Formula & Symmetry & System & Theory & Remark & E_bind for neutral pair from neutral constituents (isolated defects minus complex) [eV] \\
\hline
monoclinic HfO2 & P21/c & Ca on Hf's site next to Si on Hf's site & HSE06 & the host may rearrange around Ca_Hf–Si_Hf(0); the host may rearrange around Ca_Hf(0) & 1.41 \\